Calculated properties

Calculations on ordered Cd0.5Zn0.5Te in Amm2 with AM05 yield a unit-cell volume of 217.3 Å³ and a number of atoms in the cell of 8. With PBEsol, we obtain for ZrSiO4 in P2 a unit cell volume of 302.1 Å³, a number of atoms in the cell of 18 and a volume per atom of 16.78 Å³.